Computed values

## rhombohedral F3Ga [R-3c], magnesium incorporated on the gallium sublattice
r2SCAN with HSE06 band edges results
remark: further charges may be stable
transition level above valence band (0/-1): 3.03 eV
transition level below conduction band (0/-1): 4.72 eV

## cubic CaO (100)/SiO2 (100) [P4_12_12] interface, lattice match 2
r2SCAN+rVV10 with HSE06 band edges results
conduction offset (film less substrate): -0.824 eV

## wurtzite-derived BeN2Si, aluminum incorporated on the beryllium sublattice
r2SCAN with HSE06 band edges results
remark: further charges may be stable
emission width at 300 K (hole capture at charge -1): 0.93 eV

## tetragonal Ga3Zr [I4/mmm]
DFT (r2SCAN) results
electrons per atom (filled shells, Zr 4d): 3.3
band centre from the Fermi level (filled shells, Zr 4d): -2.08 eV
electrons per atom (filled shells, Ga 4s): 1.1
band centre from the Fermi level (filled shells, Ga 4s): -6.14 eV
electrons per atom (filled shells, Ga 4p): 2.0
band centre from the Fermi level (filled shells, Ga 4p): -3.41 eV

## orthorhombic CdCsSe3Sm [Cmcm]
r2SCAN+rVV10 results
remark: without LO-TO splitting
top optical phonon: 207 cm⁻¹

## tetragonal As4La2Pt3Ru [P-4m2]
DFT (r2SCAN) results
states at Fermi level with spin-orbit coupling: 0.29 per eV per atom

## Hf1.5Zr0.5Si [I4/mcm], random solid solution
DFT (r2SCAN) results
mixing energy: 2.6 meV/atom
interaction parameter: 0.021 eV per shared site
density: 10.08 g/cm³
volume above Vegard's law: 0.0 %

## orthorhombic As3SSc4 [Cmmm]
DFT (r2SCAN) results
density: 4.57 g/cm³
energy above competing phases: 3 meV/atom
cohesive energy: 5.21 eV/atom
states at Fermi level: 0.23 per eV per atom